formula  functional  remark  shortest P–X distance (X in the first shell) [angstrom]
hexagonal lithium phosphide  PBEsol  doubtful  2.425